When a random solid solution of VxMn1−xB2 (x = 0.5) (space group P6/mmm) is calculated with r2SCAN, the mean sizes of spin moments in atomic spheres (Mn) is 2.84 μB and the mean sizes of spin moments in atomic spheres (V) is 0.40 μB.
We ran r2SCAN+rVV10 with HSE06 band edges on La2O2S(01-11) contacted by NdTe(100) (remark: this method failed a lab check: a barrier's change between two metals on one substrate; 4f levels left out) and found that its electron barrier is 0.74 eV and its hole barrier is 3.34 eV.
When CaSHI (space group P63mc) is calculated with r2SCAN+rVV10, the electron mass (in the ab plane) is 0.58 m_e and the electron mass (along c) is 1.4 m_e.
When NiPtSe4 (space group P2/m) is calculated with r2SCAN+rVV10, the bulk modulus is 56 GPa.
When Sc6Rh2O (space group P21/c) is calculated with r2SCAN, the density is 4.95 g/cm³.
We ran r2SCAN on In2Mg3O6 (space group C2/m) and found that its net moment is 0.0 μB/atom.
We ran PBEsol+DMFT at 600 K with a fixed double counting on MnSi (space group P21/c) (double counting: fixed, bands: pbesol, kelvin: 600) and found that its magnetic ions' share of the states at the poorer edge of the gap by DMFT, taken as 0 if there is no gap or a wide band sets it is 0.00 %.
We ran r2SCAN on OsRuLa2P2O2 (space group P-4m2) and found that its plasma frequency is 2.66 eV, its rms Fermi velocity is 5.13 ×10⁵ m/s, its resistivity times mean free path is 37.8 ×10⁻¹⁶ Ω m², its lowest plasma frequency is 0.33 eV, its highest plasma frequency is 3.26 eV and its resistivity times mean free path along best axis is 25.5 ×10⁻¹⁶ Ω m².
When p-type carriers in Mg4TeSe3 (space group R3m) is calculated with r2SCAN+SOC, the Seebeck coefficient at 600 K (doping 1e+18 per cm³) is 514 μV/K, the Seebeck coefficient at 600 K (doping 1e+19 per cm³) is 316 μV/K, the Seebeck coefficient at 600 K (doping 1e+20 per cm³) is 124 μV/K and the Seebeck coefficient at 600 K (doping 1e+21 per cm³) is 47 μV/K.
We ran r2SCAN+SOC on PtVZr2 (space group P4/mmm) and found that its orbital moments (spins along c, Zr) is -0.002 μB and its orbital moments (spins along c, V) is -0.038 μB.
We ran r2SCAN+rVV10 with HSE06 band edges on La_Hg in Cd2HgS3 (space group Cc) (growth conditions most conducive to defect formation) (remark: further charges may be stable) and found that its formation energy with Fermi level in mid gap is 0.98 eV.
When neutral V_Se in BiIn2Se (space group I41/amd) is calculated with r2SCAN+rVV10, the change of the net moment by a vacancy is 0.00 μB.
When Sr2Pd3ZnGe4 (space group P-4m2) is calculated with r2SCAN, the electrons per atom (filled shells, Pd 4d) is 9.3, the band centre from the Fermi level (filled shells, Pd 4d) is -3.50 eV, the electrons per atom (filled shells, Zn 3d) is 10, the band centre from the Fermi level (filled shells, Zn 3d) is -7.45 eV, the electrons per atom (filled shells, Ge 4s) is 1.6 and the band centre from the Fermi level (filled shells, Ge 4s) is -8.57 eV.
We ran r2SCAN+U shifted to the HSE06 gap on SrFe2S4O12 (space group P2/m) and found that its onset of direct absorption at 1 per μm is 2.94 eV, its computed onset above band gap is 0.07 eV, its onset of direct absorption at 10 per μm is 3.36 eV, its direct absorption at 589 nm is 0.00 per μm and its efficiency of an ideal solar cell 0.5 μm thick by direct absorption is 5.2 %.
When Sn5Ni2La4 (space group C2/m) is calculated with r2SCAN, the states at the Fermi level is 0.53 per eV per atom.
We ran r2SCAN on Cu3AsS4 (space group P-43m) (remark: without LO-TO splitting) and found that its top optical phonon is 325 cm-1.
We ran r2SCAN+SOC on p-type carriers in ZnBa2AsN (space group P21/m) (remark: The undoped crystal's own electrons and holes change the coefficient by 10 μV/K or more up to 10¹⁸ per cm³ at 900 K, and the second set's often at heavier doping and lower temperature too. Those values hang on the gap, and on giving electrons and holes the same relaxation time. r2SCAN usually makes a gap too narrow. HSE06 gives these bands a gap of 1.31 eV) and found that its Seebeck coefficient at 600 K (doping 1e+18 per cm³) is 571 μV/K, its Seebeck coefficient at 600 K (doping 1e+19 per cm³) is 373 μV/K, its Seebeck coefficient at 600 K (doping 1e+20 per cm³) is 177 μV/K and its Seebeck coefficient at 600 K (doping 1e+21 per cm³) is 26 μV/K.
We ran r2SCAN on Sn4In4Sr (space group P42/nmc) and found that its absorption of a small sphere in water (400 to 700 nm) is 8.5 μm²/μm³ and its absorption of a small sphere in water (700 to 1350 nm) is 2.0 μm²/μm³.
We ran HSE06 on the O 1s core level of Y3GaO6 (space group Cmc21) and found that its binding energy from the valence band top is 526.43 eV.
When Al2K2O3F2 (space group C2/m) is calculated with r2SCAN shifted to the HSE06 gap, the refractive index at long wavelengths is 1.48, the electronic permittivity is 2.18, the refractive index at 589 nm is 1.49, the birefringence at long wavelengths is 0.006, the birefringence at 589 nm is 0.006 and the Abbe number is 71.
We ran r2SCAN+rVV10 on HgKAs (space group P63/mmc) and found that its states at the Fermi level per eV per atom of its element (Hg 5d) is 0.009, its states at the Fermi level per eV per atom of its element (As 4s) is 0.00 and its states at the Fermi level per eV per atom of its element (As 4p) is 0.079.
When MoOBr3 (space group P21/c) is calculated with r2SCAN+U+rVV10, the Neel temperature is 11 K, the mean field temperature is 38 K, the Curie Weiss temperature is 35 K, the magnon bandwidth is 37 meV, the fastest magnon speed is 1.5 km/s and the slowest magnon speed is 0.77 km/s.
We ran r2SCAN on InBa2TlO5 (space group Ima2) and found that its volume is 17 Å³/atom.
We ran PBEsol on Hg_Li (next to 6 Cl) in Li4Cl3Br (space group Pm-3m) (1/16 substitution) and found that its net spin moment of the cell is 1 μB and its largest spin moment on one atom is 0.353 μB.